DFT results

Task: estimate the r2SCAN meta-GGA result for As$_{4}$NiPd$_{3}$Ti$_{2}$Zr (space group Pm, monoclinic).
Answer: energy above hull 35 meV/atom, cohesive energy 4.73 eV/atom, states at Fermi level 0.17 per eV per atom, unenhanced Sommerfeld coefficient 4.4 mJ/(mol K²) and density 7.85 g/cm³

Q: What does r2SCAN meta-GGA give for Cr2Pt8P (space group P4/mmm)?
A: The energy above hull is 0.0 meV/atom, the cohesive energy is 5.47 eV/atom, the states at Fermi level is 0.90 per eV per atom, the unenhanced Sommerfeld coefficient is 23.4 mJ/(mol K²), the density is 17.1 g/cm³ and the formation energy with spin-orbit coupling is -0.369 eV/atom.